formula, space group, case, functional, result
Mg₂ZnN₂, C2/m, -, DFT-r2SCAN, rms displacement along one axis at 298 K (Mg) 0.083 Å; rms displacement along one axis at 298 K (Zn) 0.090 Å; rms displacement along one axis at 298 K (N) 0.079 Å
SrSc₄Cu₅, P4/mmm, -, DFT-r2SCAN, wavelength (dip in reflectance) 480 nm; reflectance (dip in reflectance) 31 %
ThRuAsN, P4/nmm, -, DFT-r2SCAN, resistivity times mean free path along worst axis 318 ×10⁻¹⁶ Ω m²
Li₂CdMoF₈, C2/m, -, r²SCAN+U shifted to the HSE06 gap, calculated onset above band gap 2.62 eV; onset of direct absorption at 10 per μm 5.58 eV; direct absorption at 589 nm 0.00 per μm; efficiency of an ideal solar cell 0.5 μm thick by direct absorption 0.4 %
In₂Mo₁₅Se₁₉, R3̄c, -, DFT-r2SCAN, resistivity times mean free path along worst axis 418 ×10⁻¹⁶ Ω m²
YHf₂Ir₃, P4/mmm, -, DFT-r2SCAN, field gradient Vzz (Y) -8.45 ×10²¹ V/m²; field gradient's asymmetry (Y) 0.00; field gradient's asymmetry (Hf) 0.00
BaSrY₂O₅, P1̄, (001) plane strained biaxially by +0.75%, DFT-r2SCAN, "energy relative to the unstrained cell 0.809 meV/atom; mean in-plane stress, positive in tension 1.140 GPa"
C₂I₂F₄, P2₁/c, -, r²SCAN+rVV10, volume 19.8 Å³/atom
Ca₂PaS₄, Pbam, -, DFT-r2SCAN, electron density of states mass 7.0 m_e; effective density of conduction states at 300 K 4.7e+20 per cm³; distance to the next conduction band of its spin 0.00 eV; hole density of states mass 25 m_e; effective density of valence states at 300 K 3.1e+21 per cm³; distance to the next valence band of its spin 0.00 eV
RbCeCo₂Cl₈, R3̄, -, r²SCAN+U+rVV10, "band centre from the valence band top (filled shells, Co 3d) -4.45 eV; electrons per atom (filled shells, Cl 3p) 5.5; band centre from the valence band top (filled shells, Cl 3p) -3.50 eV"
CaFe6Al6, Immm, -, DFT-r2SCAN, magnetisation 0.75 T; spin polarisation at Fermi level -8 %
Ir₃Te₂Se₄, C2/m, -, DFT-r2SCAN, energy of formation -0.37 eV/atom
Zr6RuSi2, P-62m, -, DFT-r2SCAN, "electrons per atom (filled shells, Zr 4d) 3.1; band centre from the Fermi level (filled shells, Zr 4d) -1.74 eV; electrons per atom (filled shells, Ru 4d) 7.3; band centre from the Fermi level (filled shells, Ru 4d) -2.78 eV; electrons per atom (filled shells, Si 3p) 3.1; band centre from the Fermi level (filled shells, Si 3p) -2.62 eV"
SrMgAu, P4/nmm, -, DFT-r2SCAN, interband ε2 (3 eV) 3.9; interband ε2 (5 eV) 4.0
C₃H₁₂NNaO₈P₂, P1̄, -, r²SCAN+rVV10, distance to the next valence band 0.25 eV
SrAuSb, P-6m2, -, r²SCAN+rVV10, net moment 0.00 μB/atom